First-principles data

## Pr₂Ga [No. 62], (001) slab
r2SCAN+rVV10 results
surface energy: 1.06 J/m2

## Sc₃SiTe₂ [No. 166]
r²SCAN results
shear modulus: 44 GPa
Young's modulus: 109 GPa

## Ga₂AmSe₄ [No. 66]
r2SCAN+rVV10 results
cohesive energy: 3.90 eV/atom
density: 6.48 g/cm³
formation energy with spin-orbit coupling: -1.082 eV/atom

## GdCoC [No. 131]
r²SCAN results
interband ε2 (3 eV): 11
interband ε2 (5 eV): 5.4